Simulation summary

## AlSbO4 (space group P3121)
PET-OMAD-S (machine-learned potential) results
unit cell volume: 278.5 Å³
number of atoms in the cell: 18

## alpha-potassium tetrabromozincate
r²SCAN results
unit cell volume (Z = 2): 475.2 Å³
volume per atom: 33.94 Å³

## monoclinic BiAuCa₂ (space group P2₁/m, no. 11)
r²SCAN results
unit cell volume (Z = 2): 228.2 Å³

## cubic Li₄Cl₃F (space group Pm3̄m, no. 221)
LDA results
unit cell volume: 111.2 Å³
number of formula units Z: 1

## Ag4Hg2SeSI4 (space group Cm)
GGA-PBEsol results
unit cell volume: 739.7 Å³
number of atoms in the cell: 24

## hexagonal SnNaP (space group P6₃mc, no. 186)
r2SCAN+rVV10 results
unit cell volume: 150.8 Å³
number of formula units Z: 2

## GeSi7 (space group R3)
SCAN results
unit cell volume (hexagonal axes): 443.5 Å³
number of atoms in the cell: 24
volume per atom: 18.48 Å³

## rhombohedral BeCd₄S₅ (space group R3m, no. 160)
PET-MAD-S 1.6 (machine-learned potential) results
unit cell volume (hexagonal axes): 693.2 Å³
number of atoms in the cell: 30

## β1-ZnNi (space group P4/mmm, no. 123)
r2SCAN-L results
unit cell volume: 23.56 Å³
number of atoms in the cell: 2

## tetragonal Ru₂PbBaO₆ (space group P4/mmm, no. 123)
SevenNet-l3i5 (machine-learned potential) results
unit cell volume (10 atoms): 130.5 Å³

## periclase (magnesia)
SCAN results
unit cell volume (8 atoms): 74.24 Å³
volume per atom: 9.280 Å³

## L10 PdAg (space group P4/mmm, no. 123)
GGA-PBE results
unit cell volume: 32.96 Å³
number of formula units Z: 1
volume per atom: 16.48 Å³

## Fe3Co2Ni (space group Cmmm)
GGA-PBE results
unit cell volume (Z = 2): 138.0 Å³

## L10 NiCo
r²SCAN results
unit cell volume (Z = 1): 21.26 Å³
volume per atom: 10.63 Å³

## tetragonal HgAg₂Ca₂ (space group P4/mbm, no. 127)
r2SCAN+rVV10 results
unit cell volume (Z = 2): 244.1 Å³

## L10 FeNi (space group P4/mmm, no. 123)
GGA-PBEsol results
unit cell volume (2 atoms): 21.51 Å³
volume per atom: 10.76 Å³